Calculated properties

Task: estimate the r2SCAN result for Pt4SeS3 (space group P-42m).
Answer: volume of the unit cell 155.3 Å³, number of atoms in the cell 8 and volume per atom 19.41 Å³

Q: What does rev-vdW-DF2 give for Ba5Pb3O8 (space group I4mm)?
A: The cell volume V (Z = 2) is 626.3 Å³.

Q: What does HSE06 give for Sn2Ge3Si3 (space group Pm)?
A: The conventional cell volume is 195.2 Å³ and the number of formula units Z is 1.

Task: estimate the r2SCAN result for TiSnSb (space group Fddd).
Answer: conventional cell volume 1052 Å³, number of atoms in the cell 48 and volume per atom 21.92 Å³

Q: What does r2SCAN give for Ca4Ga2PaTaO12 (space group P-1)?
A: The volume of the conventional unit cell is 243.4 Å³, the number of atoms in the cell is 20 and the volume per atom is 12.17 Å³.

Task: estimate the PET-OMat-S+D3(BJ) (machine-learned potential) result for RbZn4P3 (space group R-3m).
Answer: unit cell volume (hexagonal axes) 483.4 Å³, number of atoms in the cell 24 and volume per atom 20.14 Å³

Q: What does PBE give for Cu2ScAlO4 (space group P2/m)?
A: The unit-cell volume is 93.34 Å³, the number of atoms in the cell is 8 and the volume per atom is 11.67 Å³.

Task: estimate the r²SCAN+rVV10 result for CsScS2 (space group R-3m).
Answer: unit cell volume (hexagonal axes) 306.0 Å³, number of formula units Z 3 and volume per atom 25.50 Å³